First-principles data

compound & functional & CBM of Al$_{0.0625}$Ga$_{0.9375}$Sb relative to Al$_{0.4375}$Ga$_{0.5625}$Sb [eV] & VBM of Al$_{0.4375}$Ga$_{0.5625}$Sb relative to Al$_{0.0625}$Ga$_{0.9375}$Sb [eV] & calculated bandgap of Al$_{0.4375}$Ga$_{0.5625}$Sb [eV] & calculated bandgap of Al$_{0.0625}$Ga$_{0.9375}$Sb [eV] \\
\hline
Al$_{0.4375}$Ga$_{0.5625}$Sb/Al$_{0.0625}$Ga$_{0.9375}$Sb interface on GaSb(001) & HSE06+SOC & -0.318 & -0.161 & 1.120 & 0.640 \\